First-principles data

According to SevenNet-0 (machine-learned potential), La5Sn3 in P63/mcm has a unit cell volume of 552.5 Å³ and a number of atoms in the cell of 16.
According to r²SCAN+rVV10, Ge3Sb2O9 in P63/m has a unit cell volume of 411.9 Å³ and a number of atoms in the cell of 28.
According to PET-MAD-S 1.6 (machine-learned potential), Ru1 W1 in R-3m, #166 has a unit cell volume (hexagonal axes) of 89.20 Å³, a number of atoms in the cell of 6 and a volume per atom of 14.87 Å³.
According to HSE06+D3(BJ), ordered AlSeBr$_{0.25}$Cl$_{0.25}$I$_{0.5}$ in P1, #1 has a unit cell volume of 340.1 Å³, a number of atoms in the cell of 12 and a volume per atom of 28.34 Å³.
At the MEAM (force field) level, Co4 Fe1 in C2/m, #12 shows a unit cell volume of 112.6 Å³ and a number of atoms in the cell of 10.
At the SCAN+rVV10 level, MnCoSe2 in P-4m2 (remark: doubtful) shows a conventional cell volume of 89.17 Å³ and a number of formula units Z of 1.
At the LDA level, Rb4 Se1 Te1 in P4/mmm, #123 shows a unit-cell volume of 258.6 Å³ and a number of formula units Z of 1.
According to PBEsol, Eu2SeTe in P4/mmm has a cell volume V of 118.4 Å³ and a number of formula units Z of 1.
At the r²SCAN+rVV10 level, Na2 Si5 Zn1 in I-42d, #122 shows a unit cell volume (Z = 4) of 600.3 Å³.
At the r²SCAN+rVV10 level, CdZn3O4 in P-43m shows a unit cell volume of 101.4 Å³, a number of formula units Z of 1 and a volume per atom of 12.67 Å³.
At the r2SCAN level, In2GaAlAs4 in Amm2 shows a conventional cell volume of 408.1 Å³ and a number of atoms in the cell of 16.
According to PBEsol, Mn3 Ni7 Pd1 Pt1 in Fmmm, #69 has a cell volume V of 1116 Å³ and a number of atoms in the cell of 96.